DFT results

According to r2SCAN, HfRhPdAl (#216) has an average Bader charge of Hf of 1.76 e, an average Bader charge of Rh of -1.78 e, an average Bader charge of Pd of -1.39 e and an average Bader charge of Al of 1.40 e. According to r2SCAN, HgTl2PbBr4 (C2/m) (-2.25% biaxial strain in the (010) plane, other dimensions held) has a min. optical phonon freq. at Γ (imag. as negative) of 19.93 cm-1, a direction-averaged optical dielectric constant of 5.562 and a zero-frequency electronic refractive index (directional average) of 2.358. At the HSE06 level, LaAlCl6 (Fm-3m) shows a min. optical phonon freq. at Γ (imag. as negative) of -42.92 cm-1. According to r2SCAN with HSE06 band edges, Ti2Pd on a 6H-SiC(0001) substrate (remark: this method failed its lab check) has an E_c − E_F at the interface of 0.76 eV and an E_F − E_v at the interface of 2.15 eV. At the r2SCAN level, Na2AlF5 (#63) shows a hole eff. mass (c direction) of 7.1 m_e and a hole effective mass along b of 9.8 m_e. According to HSE06 + spin-orbit coupling, electrons in CaAlH5 (#14) has a highest power factor normalised by the relaxation time at 600 K of 10 ×10¹⁰ W/(m K² s) and a highest power factor normalised by the relaxation time at 900 K of 15 ×10¹⁰ W/(m K² s). At the r2SCAN + spin-orbit coupling level, MnNb3Se6 (#182) shows an orbital moment μ_L of Mn for spins parallel to the c axis of 0.008 μ_B and a m_orb(Mn) for M ∥ a of 0.017 μ_B. According to r2SCAN, YbMn2Ge2 (I4/mmm) has an unscreened intraband plasma energy of 1.73 eV, a first (lowest) plasmon energy of 15.75 eV, a solar absorptance at zero transmittance of 54 %, a fraction of daylight transmitted by a 10-nm-thick film of 20 %, a hyperbolic bandwidth of 0.00 eV and a mean imaginary part of the interband dielectric function from 800 to 2500 nm of 17. At the HSE06 level, the (010) facet of La2GaN3 (#15) (top layer half a layer of Ga4N2, then La2N3, from the bulk band edges) shows a CBM depth below vacuum of 1.63 eV. According to r2SCAN+rVV10, C24H30N4NiO2 (P-1) has an average Bader charge of N of -0.86 e, an average Bader charge of H of 0.04 e, an average Bader charge of Ni of 1.01 e, an average Bader charge of C of 0.15 e and an average Bader charge of O of -1.17 e. According to r2SCAN, La2AlGe2 (#15) has a La 5d partial density of states at the Fermi level per eV per La atom of 0.72, a La 4f partial density of states at the Fermi level per eV per La atom of 0.066, an Al 3p partial density of states at the Fermi level per eV per Al atom of 0.19, a Ge 4s partial density of states at the Fermi level per eV per Ge atom of 0.029 and a Ge 4p partial density of states at the Fermi level per eV per Ge atom of 0.22. According to HSE06, RbBaScSi3O9 (#14) has a theoretical E_g of 6.50 eV. At the r2SCAN+rVV10 level, AgHg2GaS4 (#121) shows a bulk modulus of 66 GPa. At the r2SCAN+rVV10 level, RbAg3ZrS4 (#215) shows a barycentre of the filled part of the S 3p band referenced to the valence band edge E_v of -2.52 eV. According to r2SCAN, BaMg2Cu (#63) has a shear elastic modulus of 16.1 GPa, a Young's modulus of elasticity of 40.4 GPa, a ν of 0.25, a density ρ of 3.76 g cm⁻³, a bulk modulus under hydrostatic loading of 25.4 GPa and a universal elastic anisotropy (A_U) of 1.2. At the r2SCAN+rVV10 with HSE06 band edges level, an arsenic self-interstitial in Sr4As2O (#139) (growth conditions giving the lowest defect formation energy) shows a defect formation energy ΔH_D,q (q = +1, E_F = E_V) of 1.26 eV, a defect formation energy ΔH_D,q (q = 0, E_F = E_V) of 1.40 eV, a defect formation energy ΔH_D,q (q = -1, E_F = E_V) of 1.97 eV and a defect formation energy ΔH_D,q (q = -2, E_F = E_V) of 4.35 eV.